DFT results

monoclinic Ag$_8$Cd$_3$AuGe$_4$Te$_{12}$Se$_4$ [Cm] was studied in r2SCAN+rVV10, where its cell volume equals 1907 Å³, its number of atoms in the cell equals 64 and its volume per atom equals 29.80 Å³.

hexagonal Ti$_6$SiC$_2$ [P$\bar{6}$] was studied in MS-PBEl, where its cell volume equals 116.9 Å³ and its number of formula units Z equals 1.

trigonal platinum ditelluride [P$\bar{3}$m1] was studied in optB86b-vdW, where its cell volume equals 75.11 Å³, its number of atoms in the cell equals 3 and its volume per atom equals 25.04 Å³.

triclinic C$_{24}$H$_{36}$N$_2$NiO$_8$ [P1] was studied in r2SCAN+rVV10, where its cell volume equals 609.9 Å³ and its number of formula units Z equals 1.

Within r2SCAN, orthorhombic LaFe$_2$SbO$_6$ [Cmc2$_1$] is found to have a cell volume (Z = 4) of 494.0 Å³ and a volume per atom of 12.35 Å³.

monoclinic TaNb$_2$MoC$_4$ [Cm] was studied in PBEsol, where its cell volume equals 172.6 Å³ and its number of atoms in the cell equals 16.

Within LAK, tetragonal PbCdS$_2$ [P4/mmm] is found to have a cell volume of 99.37 Å³ and a number of formula units Z of 1.

tetragonal Ba$_3$Ir$_2$O$_7$ [I4/mmm] was studied in r2SCAN, where its cell volume equals 346.1 Å³, its number of formula units Z equals 2 and its volume per atom equals 14.42 Å³.

Within SevenNet-0 (machine-learned potential), orthorhombic Ge$_5$Si$_3$C$_2$ [Imm2] (remark: doubtful: it relaxed to a cell whose proportions differ from the given one's by over 8%) is found to have a cell volume of 334.9 Å³ and a number of formula units Z of 2.

Within PBE, orthorhombic lanthanum niobate [Pmn2$_1$] is found to have a cell volume of 193.5 Å³ and a number of atoms in the cell of 12.

Within PBEsol, rhombohedral lanthanum aluminate [R$\bar{3}$c] is found to have a cell volume (hexagonal axes) of 323.8 Å³, a number of formula units Z of 6 and a volume per atom of 10.79 Å³.

tetragonal Hf$_4$GaPbAs$_6$ [I$\bar{4}$2m] was studied in rev-vdW-DF2, where its cell volume equals 483.3 Å³, its number of formula units Z equals 2 and its volume per atom equals 20.14 Å³.

Within AM05, tetragonal ordered Ba$_{0.5}$Sr$_{0.5}$PbO$_3$ [I$\bar{4}$2m] is found to have a cell volume of 308.3 Å³ and a number of atoms in the cell of 20.

Within r2SCAN+rVV10, trigonal SnCF$_8$ [P31m] is found to have a cell volume (Z = 3) of 477.6 Å³ and a volume per atom of 15.92 Å³.

cubic gadolinium oxide [Ia$\bar{3}$] was studied in revPBE, where its cell volume equals 1303 Å³, its number of formula units Z equals 16 and its volume per atom equals 16.29 Å³.

Within r2SCAN, cubic TaCu$_2$In [Fm$\bar{3}$m] is found to have a cell volume (Z = 4) of 244.8 Å³.

cubic Mn$_2$FeAl [Fm$\bar{3}$m] was studied in PET-OMat-S (machine-learned potential) (remark: not the ground state), where its cell volume equals 195.1 Å³ and its number of formula units Z equals 4.

Within r2SCAN, monoclinic Ag$_2$Sb [C2/c] is found to have a cell volume of 247.6 Å³ and a number of atoms in the cell of 12.

Within HSE06, RbLiSb2O6 [P-31m] is found to have a cell volume of 160.6 Å³, a number of formula units Z of 1 and a volume per atom of 16.06 Å³.

Within PBEsol, rhombohedral Sc$_2$Pt$_8$GaSb [R3m] is found to have a cell volume (hexagonal axes) of 625.1 Å³ and a number of formula units Z of 3.

orthorhombic LaYC$_4$ [Cmmm] was studied in optPBE-vdW, where its cell volume equals 189.1 Å³, its number of formula units Z equals 2 and its volume per atom equals 15.75 Å³.

ZrPt [Cmcm] was studied in vdW-DF3-opt2, where its cell volume (Z = 4) equals 152.0 Å³.

orthorhombic Cs$_2$InAs [Amm2] was studied in PBEsol+D3(BJ), where its cell volume (Z = 2) equals 313.8 Å³ and its volume per atom equals 39.22 Å³.

orthorhombic ScPtP [Pnma] was studied in r2SCAN, where its cell volume (Z = 4) equals 189.5 Å³ and its volume per atom equals 15.79 Å³.

Within revPBE+D3(BJ), fluorite ceria is found to have a cell volume of 161.8 Å³ and a number of formula units Z of 4.

Within SevenNet-l3i5 (machine-learned potential), Ni3Au6Sn2Bi [P3m1] is found to have a cell volume (12 atoms) of 230.0 Å³ and a volume per atom of 19.17 Å³.

Within r2SCAN, tetragonal Ca$_2$OTe [P4/nmm] is found to have a cell volume of 183.4 Å³, a number of atoms in the cell of 8 and a volume per atom of 22.92 Å³.

Within PBE, tetragonal RbLiPb$_2$Cl$_6$ [P4/mmm] is found to have a cell volume of 364.4 Å³, a number of formula units Z of 1 and a volume per atom of 36.44 Å³.

Within rev-vdW-DF2, triclinic Bi$_2$Te$_3$SeCl$_8$ [P1] is found to have a cell volume (14 atoms) of 438.4 Å³.

monoclinic PbAs$_2$Te$_4$ [P2$_1$/m] was studied in r2SCAN+rVV10, where its cell volume (14 atoms) equals 439.9 Å³.

tetragonal Sr$_2$PbLaI$_3$ [P4/mmm] was studied in r2SCAN+rVV10, where its cell volume (7 atoms) equals 288.5 Å³ and its volume per atom equals 41.21 Å³.

monoclinic Cu$_2$CdGeTe$_3$Se [Cm] was studied in r2SCAN, where its cell volume (Z = 2) equals 435.2 Å³.